Computed values

Within optB86b-vdW, beta-ditantalum nitride is found to have a density of states within about 0.4 eV of the Fermi level of 0.376 states/eV per atom.